DFT results

Formula  Symmetry  Theory  Result
C₁₈H₁₂Dy₂O₁₄  P-1  r²SCAN+rVV10  number of electrons in occupied 2p states per O atom 4.7; normalized first moment of the occupied O 2p projected density of states about the VBM -3.32 eV
BaSrPd₄In₂  P-6m2  r2SCAN meta-GGA  width of the hyperbolic region 0.00 eV; mean ε2 over 800–2500 nm (interband only, no Drude term) 13
Y₂Au  Pnma  r2SCAN meta-GGA  bare plasma frequency ωpl 2.36 eV; root-mean-square Fermi velocity 2.56 ×10⁵ m/s; electrical resistivity times electron MFP 25.4 ×10⁻¹⁶ Ω m²; smallest intraband plasma frequency 2.09 eV; Drude plasma energy (maximum over directions) 2.50 eV; ρ × λ (best axis) 22.1 ×10⁻¹⁶ Ω m²
Ti3MoN4  Pm-3m  r2SCAN meta-GGA  compression modulus 312 GPa